FeTeZr (F4̄3m)
functional: r2SCAN meta-GGA
compression modulus: 148 GPa

Rh5Ni (P4/mmm), -2% uniaxial strain along [001]
functional: PBEsol+DMFT
maximum long-time d-shell magnetic moment in the paramagnetic phase: 0.215 Bohr magnetons
largest instantaneous d-shell magnetic moment: 1.325 Bohr magnetons
mass enhancement factor: 1.340

Cu2BeSiTe4 (I-42m), electrons
functional: r2SCAN + SOC
remark: The undoped crystal's own electrons and holes change the coefficient by 10 μV/K or more up to 10¹⁸ per cm³ at 300 K, up to 10¹⁹ at 600 K and up to 10²⁰ at 900 K, and the second set's often at heavier doping and lower temperature too. Those values hang on the gap, and on giving electrons and holes the same relaxation time. r2SCAN usually makes a gap too narrow. HSE06 gives these bands a gap of 0.64 eV
maximum PF/τ at 300 K: 10 ×10¹⁰ W/(m K² s)
maximum PF/τ at 600 K: 33 ×10¹⁰ W/(m K² s)
maximum PF/τ at 900 K: 55 ×10¹⁰ W/(m K² s)

O₆RuSrTe (P312), under biaxial strain of -2.25% in the (0001) plane, other dimensions fixed
functional: mTASK
calculated E_g: 0.59 eV

cubic GaN(111)A/hexagonal AlN(0001)B junction
functional: r2SCAN+rVV10
work of separation: 6.64 J m⁻²
shortest distance across the interface: 1.89 Å
potential step due to the interface dipole: 0.825 eV

GeSc₂Te (R3̄m)
functional: r2SCAN meta-GGA
(ρλ)_c: 66.23 10⁻¹⁶ Ω m²

InLa₃NiS₇ (P6₃)
functional: r2SCAN meta-GGA
net spin moment: 0.00 μB/atom

AsBePSn (I2₁2₁2₁), Sb_{Sn} defect
functional: r2SCAN with HSE06 band edges
remark: further charges may be stable
unpaired electron count at charge +1: 0.00
unpaired electron count at charge 0: 1

LaRhC (P42/mmc)
functional: r2SCAN meta-GGA
compression modulus: 128 GPa

Mg(ClO₃)₂·2H₂O (P2₁/c), electrons
functional: r2SCAN + SOC
thermopower at 900 K for a doping level of 1e+18 cm⁻³: -822 μV K⁻¹
thermopower at 900 K for a doping level of 1e+19 cm⁻³: -624 μV K⁻¹
thermopower at 900 K for a doping level of 1e+20 cm⁻³: -426 μV K⁻¹
thermopower at 900 K for a doping level of 1e+21 cm⁻³: -233 μV K⁻¹

B₄Ba₂In₄LaN₄ (Fmm2)
functional: r2SCAN meta-GGA
atomic volume: 20.9 Å^3/atom

Cu₄In₂MnSc (P4/mmm)
functional: r2SCAN meta-GGA
interband contribution to ε_2 at 0.5 eV: 31
interband contribution to ε_2 at 0.75 eV: 26
interband contribution to ε_2 at 1 eV: 25
interband contribution to ε_2 at 1.25 eV: 30
interband contribution to ε_2 at 1.5 eV: 31
interband contribution to ε_2 at 2 eV: 13

Rb4RhSCl12 (P4/mmm)
functional: r2SCAN+rVV10
relative change in magnetic moment per unit volumetric strain, (dM/M)/(dV/V): 0.67

Ba2Cu3O5 (Cmmm), at 600 K
functional: r2SCAN meta-GGA
median mean free path of heat carriers: 9.8 nm
median group velocity of heat-carrying phonons: 2.8 km s⁻¹
median heat-carrier lifetime: 3.3 ps

NiRuSb₂Zr₂ (I4̄2d)
functional: r2SCAN shifted to the HSE06 gap
calculated absorption onset relative to the band gap: 0.66 eV
direct absorption onset at α = 10 μm⁻¹: 1.94 eV
direct contribution to the absorption coefficient at 589 nm: 15 per μm
theoretical maximum power conversion efficiency of a 0.5 μm thick solar cell from direct absorption: 15.8 %

F₂La₂O₇Ta₂ (C2/m), temperature: 300 K
functional: r2SCAN meta-GGA
frequency at 50% cumulative lattice thermal conductivity: 66 cm-1
frequency at 90% cumulative lattice thermal conductivity: 246 cm-1